First-principles data

Calculations on a neutral missing O atom (4-fold site) in Sr2ScSbO6 (#12) (30-atom cell, from the pure elements) with MACE-MPA-0+D3(BJ) (machine-learned potential) yield a formation energy of 4.71 eV.

With r2SCAN meta-GGA, we obtain for the neutral Li interstitial in ordered ScP0.5As0.5 (#123) (32-atom cell, from the pure elements) a formation energy of 0.59 eV.

With r2SCAN meta-GGA, we obtain for a neutral native Ge interstitial in Hf3Ti2Ge3 (#193) (32-atom cell, from the pure elements) a formation energy of 0.45 eV.

With PET-MAD-S 1.6 (machine-learned potential), we obtain for a neutral missing N atom (site 3 of 5) in Nb5WCN5 (#8) (36-atom cell, from the pure elements) a formation energy of 1.92 eV.

Calculations on a neutral missing La atom (13-fold site) in CaLa2Zn (#99) (32-atom cell, from the pure elements) with MACE-MPA-0 (machine-learned potential) yield a formation energy of 1.59 eV.

Calculations on a neutral native K interstitial in K5PdO2Br (#123) (36-atom cell, from the pure elements) with DFT (PBEsol) yield a formation energy of 0.91 eV.

With r2SCAN+rVV10, we obtain for a neutral missing Se atom in 1T-tin diselenide (#164) (Se-rich) a formation energy of 1.82 eV.

With WC, we obtain for a neutral missing Se atom (next to 2 Ti and 1 V) in a sheet of TiV2Se6 (27-atom cell, from the pure elements) (remark: doubtful: it includes the strain energy of another functional's geometry) a formation energy of 1.75 eV.

With SCAN, we obtain for a neutral missing Mg atom in ordered Mg0.5Zn0.5O (#122) (under +0.75% of biaxial strain in the (001) plane, 32-atom cell, from the pure elements) (remark: doubtful: it includes the strain energy of another functional's geometry) a formation energy of 8.57 eV.

With r2SCAN+rVV10, we obtain for a neutral missing W atom in WPt6Ni (#123) (32-atom cell, from the pure elements) a formation energy of 1.34 eV.

Calculations on a neutral Zn-on-Te antisite defect (next to 1 Cd and 3 Zn) in ordered Cd0.5Zn0.5Te (#160) (under -3% of biaxial strain in the (0001) plane ({111} on the underlying cubic axes), 28-atom cell, from the pure elements) with DFT-LDA (remark: doubtful: it includes the strain energy of another functional's geometry) yield a formation energy of 3.61 eV.

With OFR2, we obtain for the neutral O interstitial in SrAu4Sb (#216) (24-atom cell, from the pure elements) (remark: doubtful: it includes the strain energy of another functional's geometry) a formation energy of -1.41 eV.

Calculations on a neutral O interstitial in Ni5Ga6 (C2/m) (33-atom cell, Ni-rich) with r2SCAN+rVV10 yield a formation energy of 0.34 eV.

With r2SCAN meta-GGA, we obtain for a neutral missing Zr atom in ZrCuSn2 (#129) (Zr-rich) a formation energy of 2.53 eV.

Calculations on a neutral missing Cu atom in CuCd2GaS4 (#31) (Cu-rich) with r2SCAN meta-GGA yield a formation energy of 0.85 eV.

With TPSS, we obtain for a neutral missing Na atom in cubic sodium tungstate (28-atom cell, from the pure elements) (remark: doubtful: it includes the strain energy of another functional's geometry) a formation energy of 5.10 eV.

Calculations on a neutral missing Mg atom in ordered Mg0.5Cd0.5S (#160) (Mg-rich) with r2SCAN meta-GGA yield a formation energy of 6.27 eV.

Calculations on a neutral missing Sc atom in brownmillerite Sr2ScGaO5 (Sc-rich) with r2SCAN meta-GGA yield a formation energy of 12.88 eV.

With rMS-RPBEl, we obtain for the neutral Cu interstitial in Ge5Si2C (#35) (32-atom cell, from the pure elements) (remark: doubtful: it includes the strain energy of another functional's geometry) a formation energy of 1.14 eV.

With DFT (PBEsol), we obtain for a neutral vanadium-on-Mn antisite defect in V6MnIn (#200) (32-atom cell, from the pure elements) a formation energy of 0.42 eV.

With r2SCAN meta-GGA, we obtain for a neutral missing Tl atom in TlCuPO4 (#15) (Tl-rich) a formation energy of 3.08 eV.

With r2SCAN+rVV10, we obtain for a neutral missing Co atom (14-fold site) in Ti2Co4Al3 (#164) (36-atom cell, from the pure elements) (remark: doubtful: the cell's symmetry or starting geometry may have kept it from a lower structure) a formation energy of 2.11 eV.

With HSE06 hybrid DFT, we obtain for a neutral Sn vacancy (4-fold site) in Au2Sn3 (P63/mmc) (40-atom cell, Sn-rich) (remark: doubtful: it includes the strain energy of another functional's geometry) a formation energy of 0.45 eV.

With r2SCAN meta-GGA, we obtain for a neutral Ag vacancy in SrAg5 (P6/mmm) (site 2c at 1/3 2/3 0, Ag-rich) a formation energy of 0.63 eV.

With DFT-LDA, we obtain for a neutral Te-on-Sb antisite (site 2 of 4) in Sb6STe8 (Cm) (30-atom cell, from the pure elements) a formation energy of 0.79 eV.

With DFT (PBEsol), we obtain for a neutral Hf vacancy in Hf4NbN4 (I4/m) (36-atom cell, from the pure elements) a formation energy of 3.62 eV.

With HSE06 hybrid DFT, we obtain for the neutral Cu interstitial in Ti4Pt4GeSi3 (#121) (24-atom cell, from the pure elements) a formation energy of 1.72 eV.

Calculations on a neutral Au-on-Sr antisite in Sr2PtAuN (P4/mmm) (30-atom cell, from the pure elements) with DFT (PBEsol) yield a formation energy of 3.06 eV.

With optB88-vdW, we obtain for a neutral missing Ti atom (site 1 of 2) in Ti2NbSn (#40) (32-atom cell, from the pure elements) (remark: doubtful: it includes the strain energy of another functional's geometry) a formation energy of 1.53 eV.

Calculations on a neutral missing N atom in zinc dicyanamide (#62) (site 4c at 0.16 0.25 0.8, N-rich) with r2SCAN+rVV10 yield a formation energy of 1.94 eV.

With WC, we obtain for a neutral missing Ba atom in BaLaNiBiO6 (#8) (40-atom cell, from the pure elements) (remark: doubtful: it includes the strain energy of another functional's geometry) a formation energy of 7.28 eV.

With r2SCAN meta-GGA, we obtain for a neutral missing Se atom (next to 3 Cd and 1 Pb) in PbCd3Se3Te (#25) (32-atom cell, from the pure elements) a formation energy of 2.63 eV.